Calculated properties

silicon-II | DFT (LDA) | unit cell volume (4 atoms): 59.64 Å³
CuSi [Pm-3m] | DFT (LDA) | unit cell volume: 25.41 Å³ | number of atoms in the cell: 2
Ga3BNAs3 [Cm] | DFT-PBEsol | unit cell volume: 279.0 Å³ | number of formula units Z: 2 | volume per atom: 17.44 Å³
CuHg2AlS4 [I-42m] | r2SCAN+rVV10 | unit cell volume: 345.4 Å³ | number of atoms in the cell: 16
diamond-structure lead | MACE-MPA-0 (machine-learned potential) | unit cell volume (8 atoms): 340.3 Å³ | volume per atom: 42.54 Å³
HfMoCo2Si4 [Pmmm] | DFT-PBEsol | unit cell volume: 104.2 Å³ | number of atoms in the cell: 8
Ta3Pt2Ni [P2_1/m] | DFT-HSE06 | unit cell volume (12 atoms): 194.4 Å³
GeMo3C3Sn [P3m1] | PET-OMat-S (machine-learned potential) | unit cell volume: 125.7 Å³ | number of atoms in the cell: 8 | volume per atom: 15.72 Å³
ZnNbF6 [P-1] | DFT-r2SCAN | unit cell volume (Z = 1): 109.5 Å³ | volume per atom: 13.69 Å³
Ba3Ni3As4 [Cmcm] | DFT-r2SCAN | unit cell volume (Z = 8): 1974 Å³ | volume per atom: 24.67 Å³
PbTi2ZrS6 [P4/mmm] | SevenNet-0 (machine-learned potential) (remark: doubtful: it relaxed to a cell whose proportions differ from the given one's by over 8%) | unit cell volume: 198.8 Å³ | number of atoms in the cell: 10 | volume per atom: 19.88 Å³
SnSi5 [Imm2] | DFT-PBE | unit cell volume: 275.8 Å³ | number of atoms in the cell: 12
Ca2ReO4 [Pbca] | DFT-HSE06 | unit cell volume: 361.5 Å³ | number of atoms in the cell: 28
BaSr [Fd-3m] | DFT-r2SCAN | unit cell volume (16 atoms): 961.8 Å³
AgSbS2 [Pnma] | DFT-PBEsol | unit cell volume: 362.6 Å³ | number of atoms in the cell: 16
Li3CuH5 [P4/mbm] | DFT-r2SCAN | unit cell volume: 151.2 Å³ | number of formula units Z: 2